Formula	Symmetry	Method	Remark	Result
AlAsO<sub>4</sub>	P3<sub>1</sub>21	PET-OMat-S (machine-learned potential)	-	volume of the conventional unit cell (18 atoms) 262.6 Å³
2H-GaSb	-	rVV10	-	volume of the conventional unit cell 120.6 Å³; number of atoms in the cell 4
Cu2Cr2O7	Fdd2	r2SCAN+U	-	volume of the conventional unit cell 1074 Å³; number of formula units Z 8; volume per atom 12.20 Å³
Y9ZnGa2	Cmmm	DFT-r2SCAN	-	volume of the conventional unit cell (Z = 2) 681.4 Å³
C<sub>8</sub>H<sub>14</sub>ClN<sub>3</sub>O<sub>4</sub>	P-1	r2SCAN+rVV10	-	volume of the conventional unit cell (60 atoms) 543.6 Å³
YScS2	R-3m	DFT-PBEsol	-	volume of the conventional unit cell (hexagonal axes, 12 atoms) 224.0 Å³
orthorhombic CsPbBr3	Pnma	MACE-MPA-0+D3(BJ) (machine-learned potential)	-	volume of the conventional unit cell (20 atoms) 757.0 Å³
Y<sub>2</sub>S<sub>3</sub>	P-3m1	PET-MAD-S 1.6 (machine-learned potential)	-	volume of the conventional unit cell 117.9 Å³; number of atoms in the cell 5
PbHg<sub>3</sub>SeTe<sub>3</sub>	Pmm2	DFT-r2SCAN	-	volume of the conventional unit cell 293.8 Å³; number of formula units Z 1
rutile GeO<sub>2</sub>	-	DFT-PBE	-	volume of the conventional unit cell (6 atoms) 60.06 Å³
MgCd3Te4	P-43m	r2SCAN+rVV10	-	volume of the conventional unit cell 274.2 Å³; number of formula units Z 1
Mg<sub>6</sub>IrPd<sub>2</sub>	P-3m1	SevenNet-l3i5 (machine-learned potential)	-	volume of the conventional unit cell 157.8 Å³; number of formula units Z 1
PbBiO2F	P4/nmm	optB86b-vdW	-	volume of the conventional unit cell (Z = 2) 176.9 Å³
AlPO4	I41/a	DFT-r2SCAN	-	volume of the conventional unit cell (Z = 4) 265.9 Å³
B2 TiZn	-	MACE-MPA-0 (machine-learned potential)	-	volume of the conventional unit cell 30.93 Å³; number of formula units Z 1
BiSbS<sub>3</sub>	Pnma	r2SCAN+rVV10	-	volume of the conventional unit cell 499.6 Å³; number of atoms in the cell 20; volume per atom 24.98 Å³
BaCuO6I	P312	SevenNet-l3i5 (machine-learned potential)	-	volume of the conventional unit cell (Z = 1) 138.3 Å³
Ca2(BH4)3H	Pm	DFT-PBE	-	volume of the conventional unit cell (18 atoms) 174.2 Å³; volume per atom 9.680 Å³
Mn<sub>3</sub>SO<sub>6</sub>	R-3	DFT-PBE	not the ground state	volume of the conventional unit cell (hexagonal axes) 650.9 Å³; number of atoms in the cell 60; volume per atom 10.85 Å³
Cs<sub>3</sub>CeU<sub>2</sub>Te<sub>6</sub>	C2/m	r2SCAN+rVV10	-	volume of the conventional unit cell 999.8 Å³; number of atoms in the cell 24
cubic KTaO<sub>3</sub>	-	DFT-PBEsol	-	volume of the conventional unit cell (Z = 1) 63.53 Å³
Zr4TiNb3Ge4	I-42m	PET-MAD-S 1.6 (machine-learned potential)	-	volume of the conventional unit cell (24 atoms) 447.9 Å³
SrAg<sub>2</sub>AlGe	C2	DFT-r2SCAN	-	volume of the conventional unit cell 217.0 Å³; number of atoms in the cell 10; volume per atom 21.70 Å³
Sr<sub>2</sub>VO<sub>4</sub>F	P2<sub>1</sub>/c	DFT-r2SCAN	-	volume of the conventional unit cell 478.7 Å³; number of formula units Z 4